Task: estimate the r2SCAN+rVV10 result for orthorhombic LiCoSbO4 in Imma.
Answer: nuclear quadrupole coupling constant (NQCC) of ¹²¹Sb 7.08 mm/s